Computed values

| formula | symmetry | functional | total spin moment [μB per formula unit] |
|---|---|---|---|
| Al₂ZnPd₂ | P3̄m1 | r2SCAN | 0.00 |